Simulation summary

Crystal & Symmetry & Functional & Result \\
\hline
LuBiCl$_6$ & No. 5 & r2SCAN + spin-orbit coupling & VB spin splitting 20 meV; spin-orbit-induced spin splitting in the conduction band 130 meV \\
BaBiO$_2$(NO$_3$) & No. 8 & r2SCAN + spin-orbit coupling & VB spin splitting 0.00 meV; spin-orbit-induced spin splitting in the conduction band 2 meV; spin-splitting strength α in the conduction band 0.07 eV Å \\
K10O3I4 & I4/mmm & r2SCAN + spin-orbit coupling & VB spin splitting 0.00 meV; valence-band spin-splitting coefficient α 0.00 eV Å; spin-orbit-induced spin splitting in the conduction band 0.00 meV; spin-splitting strength α in the conduction band 0.00 eV Å \\
Li$_2$TlAg$_3$Br$_6$ & No. 12 & r2SCAN + spin-orbit coupling & VB spin splitting 0.00 meV; valence-band spin-splitting coefficient α 0.00 eV Å; spin-orbit-induced spin splitting in the conduction band 0.00 meV; spin-splitting strength α in the conduction band 0.00 eV Å \\
LiSr$_3$NbO$_6$ & No. 167 & r2SCAN + spin-orbit coupling & VB spin splitting 0.00 meV; valence-band spin-splitting coefficient α 0.00 eV Å; spin-orbit-induced spin splitting in the conduction band 0.00 meV; spin-splitting strength α in the conduction band 0.00 eV Å \\
Sr$_3$V$_2$S$_8$ & No. 166 & r2SCAN + spin-orbit coupling & VB spin splitting 0.00 meV; valence-band spin-splitting coefficient α 0.00 eV Å; spin-orbit-induced spin splitting in the conduction band 0.00 meV; spin-splitting strength α in the conduction band 0.00 eV Å \\
FeH3C4PO4 & Cc & r2SCAN + spin-orbit coupling & VB spin splitting 9 meV; valence-band spin-splitting coefficient α 0.09 eV Å; spin-orbit-induced spin splitting in the conduction band 5 meV \\
C$_{15}$H$_{12}$O$_7$ & No. 2 & r2SCAN + spin-orbit coupling & VB spin splitting 0.00 meV; valence-band spin-splitting coefficient α 0.00 eV Å; spin-orbit-induced spin splitting in the conduction band 0.00 meV; spin-splitting strength α in the conduction band 0.00 eV Å \\